Simulation summary

[r²SCAN+rVV10] InMoS2 (P63/mmc): (ρλ)_max (worst transport axis) = 16.6 ×10⁻¹⁶ Ω m²
[DFT-r2SCAN] Ga2FeNb6 (#189): (ρλ)_max (worst transport axis) = 32.4 ×10⁻¹⁶ Ω m², transport spin polarization Pt = 8 %